Calculated properties

Calculations on Au (space group Fm-3m) with rVV10 yield a cell volume V of 73.67 Å³ and a number of atoms in the cell of 4.
Calculations on MnK$_2$O$_2$ (space group Immm) with r2SCAN meta-GGA yield a cell volume V (10 atoms) of 162.2 Å³.
With r2SCAN+SOC, we obtain for Al$_3$Pd$_2$Nb (space group P4/mmm) a cell volume V of 90.07 Å³, a number of formula units Z of 1 and a volume per atom of 15.01 Å³.
With WC, we obtain for MoV2B6 (space group P6/mmm) a cell volume V of 72.58 Å³, a number of formula units Z of 1 and a volume per atom of 8.065 Å³.
Calculations on RbSnIBr2 (space group P4/mbm) with r2SCAN+rVV10 yield a cell volume V (10 atoms) of 386.6 Å³ and a volume per atom of 38.66 Å³.
Calculations on U$_3$SrBa$_4$O$_{12}$ (space group C2) with r2SCAN+U yield a cell volume V (Z = 2) of 697.6 Å³ and a volume per atom of 17.44 Å³.
Calculations on Ra3SnSi3Se (space group Pnma) with r2SCAN+rVV10 yield a cell volume V of 1114 Å³, a number of atoms in the cell of 32 and a volume per atom of 34.82 Å³.
Calculations on α-Mg with vdW-DF-cx yield a cell volume V (2 atoms) of 45.76 Å³.
With GGA-PBEsol, we obtain for FeSc$_2$C$_2$ (space group C2/m) a cell volume V of 252.4 Å³ and a number of formula units Z of 4.
Calculations on MoWS$_4$ (space group P-6m2) with DFT-LDA yield a cell volume V of 102.4 Å³ and a number of formula units Z of 1.
With r2SCAN meta-GGA, we obtain for ZnCuPdTi (space group F-43m) a cell volume V (16 atoms) of 224.2 Å³.
With r2SCAN meta-GGA, we obtain for β-Sn3N4 (space group P63/m) a cell volume V (14 atoms) of 233.0 Å³.